Calculated properties

Cl vacancy in Hg3Se2Cl2 (space group I213) was studied in DD-RSH-CAM, where its (-/+) level relative to the valence band maximum equals 2.78 eV and its (-/+) level's depth below the conduction band minimum equals 0.76 eV.

SnC2N4 (space group Pn-3m) was studied in r2SCAN, where its minimum optical phonon frequency ω_min at the Γ point (imaginary modes negative) equals -143.2 1/cm.

H3SBr (space group R3m) was studied in PBEsol+D4, where its minimum optical phonon frequency ω_min at the Γ point (imaginary modes negative) equals 122.0 1/cm.

LaMg2Au2Sn2 (space group R-3m) was studied in r2SCAN, where its plasma energy ħω_p equals 4.24 eV, its rms band velocity at the Fermi level equals 7.43 ×10⁵ m/s, its ρλ equals 22.0 ×10⁻¹⁶ Ω m², its plasma frequency along the direction where it is lowest equals 4.21 eV, its highest plasma frequency ω_p in any direction equals 4.30 eV and its resistivity scaling figure of merit ρλ for the best axis equals 20.9 ×10⁻¹⁶ Ω m².